Within r2SCAN+U, MoSi2O5(AsO4) in No. 68 is found to have a unit cell volume of 1348 Å³ and a number of formula units Z of 8.

Within DFT-LDA, TiTaRu2 in No. 225 is found to have a unit-cell volume (16 atoms) of 232.9 Å³ and a volume per atom of 14.56 Å³.

Within r2SCAN meta-GGA, AgGa(SeO4)2 in No. 147 is found to have a conventional cell volume of 153.5 Å³ and a number of formula units Z of 1.

Li2(NO2)(NO3) in No. 5 was studied in r2SCAN+D4, where its unit cell volume (18 atoms) equals 184.5 Å³.

Sc3ZnAl3Ge2 in No. 189 was studied in AM05, where its conventional cell volume (9 atoms) equals 155.3 Å³ and its volume per atom equals 17.26 Å³.

Within vdW-DF-cx, hexagonal Sb2Te is found to have a unit cell volume (9 atoms) of 285.2 Å³.

hcp Cu in P63/mmc was studied in MACE-MPA-0 (machine-learned potential), where its cell volume V (2 atoms) equals 24.09 Å³.

Within r2SCAN+rVV10, NdOBr in No. 166 is found to have a cell volume V (hexagonal axes) of 414.4 Å³ and a number of atoms in the cell of 18.

Within r2SCAN meta-GGA, PtAu4 in No. 71 is found to have a cell volume V of 170.3 Å³ and a number of atoms in the cell of 10.

Within HSE06 hybrid DFT, KLaTc2O6 in No. 31 is found to have a unit cell volume of 244.6 Å³ and a number of atoms in the cell of 20.

Within MS2, NaGe3P3 in No. 26 is found to have a cell volume (Z = 2) of 314.6 Å³.

Within SCAN, Hf2S3 in No. 12 is found to have a unit cell volume (Z = 4) of 387.9 Å³.

Cd3Sc3P3SeS2 in No. 8 was studied in DFT-LDA, where its unit cell volume (Z = 2) equals 598.0 Å³ and its volume per atom equals 24.92 Å³.

Ge2Sn7C in R3m was studied in GFN1-xTB (tight binding), where its conventional cell volume (hexagonal axes, Z = 3) equals 804.3 Å³.

Within GFN1-xTB (tight binding), Ga3PAs2 in No. 36 is found to have a unit cell volume of 562.8 Å³ and a number of atoms in the cell of 24.

Ti6Ru5Rh in No. 71 was studied in r2SCAN meta-GGA, where its volume of the conventional unit cell equals 346.3 Å³, its number of formula units Z equals 2 and its volume per atom equals 14.43 Å³.